CuHO5SeTl [P2_1/m, no. 11] by r2SCAN+rVV10 → minimum hydrogen–oxygen bond distance d_min 0.97 Å, minimum selenium–oxygen bond distance d_min 1.63 Å, minimum copper–oxygen bond distance d_min 1.91 Å, minimum thallium–oxygen bond distance d_min 2.64 Å
Rb2Ag2GeSe4 [Fddd] by r2SCAN+rVV10 → minimum germanium–selenium bond distance d_min 2.38 Å, minimum silver–selenium bond distance d_min 2.49 Å, minimum rubidium–selenium bond distance d_min 3.43 Å